Computed values

| compound | space group | theory | remark | result |
|---|---|---|---|---|
| paramontroseite VO2 | - | optPBE-vdW | - | unit cell volume (Z = 4) 129.4 Å³ |
| TiCuAl6 | P4/mmm, tetragonal | HISS | - | unit cell volume 121.8 Å³; number of atoms in the cell 8 |
| gamma-Ca2GeO4 | - | r2SCAN+rVV10 | - | volume of the unit cell (28 atoms) 399.8 Å³ |
| La3Ni2Ga3 | C2/m | r2SCAN | - | unit-cell volume (16 atoms) 356.6 Å³ |
| Ti2SiGeN4O2 | P1 | PBEsol | - | cell volume V 148.0 Å³; number of atoms in the cell 10 |
| MgZn3Se2Te2 | Cmm2, orthorhombic | PET-MAD-S 1.6 (machine-learned potential) | - | cell volume V 425.0 Å³; number of atoms in the cell 16 |
| LuPSe | Pnma, orthorhombic | r2SCAN | - | unit cell volume (12 atoms) 240.6 Å³ |
| zircon DyVO4 | - | r2SCAN | - | unit-cell volume (24 atoms) 321.7 Å³ |
| spinel CuRh2S4 | Fd-3m | LDA | - | unit cell volume (Z = 8) 911.5 Å³; volume per atom 16.28 Å³ |
| LiNiCoF6 | P42nm, tetragonal | r2SCAN+U | - | volume of the conventional unit cell 191.3 Å³; number of atoms in the cell 18 |
| CdSnSTe | P21/m | PET-OMAD-S (machine-learned potential) | - | cell volume 201.5 Å³; number of atoms in the cell 8; volume per atom 25.19 Å³ |
| Al3Ag | Pm-3m | PBEsol | - | unit cell volume 65.64 Å³; number of atoms in the cell 4 |
| NiCuP2 | P-3m1, trigonal | PBEsol | - | unit-cell volume 51.99 Å³; number of atoms in the cell 4 |
| YNiSi3 | Cmmm, orthorhombic | MS2 | - | unit cell volume 321.4 Å³; number of formula units Z 4 |
| Zr4Al5B3 | P-6m2 | r2SCAN | - | unit cell volume (12 atoms) 182.6 Å³ |
| Cu2SnSiS4 | P3121, trigonal | r2SCAN+rVV10 | - | unit cell volume 473.8 Å³; number of formula units Z 3; volume per atom 19.74 Å³ |
| BaZnSn | Cmc21, orthorhombic | SevenNet-l3i5 (machine-learned potential) | - | conventional cell volume 389.5 Å³; number of atoms in the cell 12 |
| Y2Co5P2 | P4/mmm | HSE06 | doubtful: it relaxed to a cell whose proportions differ from the given one's by over 8% | conventional cell volume 138.0 Å³; number of atoms in the cell 9 |
| Ni4CuSe8 | F-43m, cubic | HSE06 | doubtful: the cells may be in different spin or electronic states, so their differences needn't come from the stated change | volume of the conventional unit cell (52 atoms) 994.5 Å³ |
| L10 PdPt | - | MS2 | - | volume of the conventional unit cell (2 atoms) 29.45 Å³ |
| Mg4In2Sn3 | P-1, triclinic | r2SCAN | - | conventional cell volume (9 atoms) 213.6 Å³ |
| BrI | Cmcm | r2SCAN+D3(BJ) | doubtful: it relaxed to a cell whose proportions differ from the given one's by over 8% | conventional cell volume 298.9 Å³; number of formula units Z 4; volume per atom 37.37 Å³ |
| orthorhombic LaGaO3 | - | r2SCAN | - | cell volume 236.4 Å³; number of formula units Z 4 |
| Re8CuAl5 | P4/nmm, tetragonal | r2SCAN | - | unit-cell volume 391.2 Å³; number of atoms in the cell 28 |
| Cs2GeCl6 | Fm-3m | LDA | - | cell volume V 952.9 Å³; number of formula units Z 4 |
| PbFCl-type SrFBr | - | PBE | - | cell volume 137.2 Å³; number of formula units Z 2 |
| TaNbAsP3 | Cm, monoclinic | MACE-MPA-0 (machine-learned potential) | - | conventional cell volume 197.7 Å³; number of formula units Z 2 |
| MoCu | P4/mmm, tetragonal | PET-OMAD-S (machine-learned potential) | - | unit cell volume 26.73 Å³; number of atoms in the cell 2 |
| Mg2Hg2STe3 | P3m1, trigonal | MACE-MPA-0+D3(BJ) (machine-learned potential) | - | unit cell volume 256.4 Å³; number of formula units Z 1 |
| GeAs2Te4 | R-3m, rhombohedral | r2SCAN+rVV10 | - | unit cell volume (hexagonal axes) 582.1 Å³; number of atoms in the cell 21; volume per atom 27.72 Å³ |
| Sr2TiBiSe6 | R-3 | r2SCAN | - | unit cell volume (hexagonal axes) 849.9 Å³; number of atoms in the cell 30 |
| Zr3N3SBr | Cmcm, orthorhombic | r2SCAN | - | cell volume V (32 atoms) 563.8 Å³ |